Calculated properties

MgNi5P3 (Cmcm); DFT-r2SCAN; width of the hyperbolic frequency range 0.00 eV; average imaginary part of the interband relative permittivity (800–2500 nm) 37
AgAu4Zn2Si (R-3m); DFT-r2SCAN; G 12.7 GPa; modulus of elasticity in tension 36.5 GPa; Poisson's ratio ν 0.44; crystal density 13 g/cc; bulk modulus 98.6 GPa; universal anisotropy 2.0
V4O9 (Pnma); r²SCAN+U; saturation magnetisation μ_0M_s 0.15 T; spin polarisation at the Fermi level 100 %
H-lanthanum borate (P2_1/m), fluorine-for-oxygen substitution (FO), Wyck. 4f, x/a = 0.34, y/b = 0.02, z/c = 0.67; r²SCAN with HSE06 band edges; (1+/1-) defect level above the top of the valence band 4.63 eV; (1+/1-) defect level below the bottom of the conduction band 1.63 eV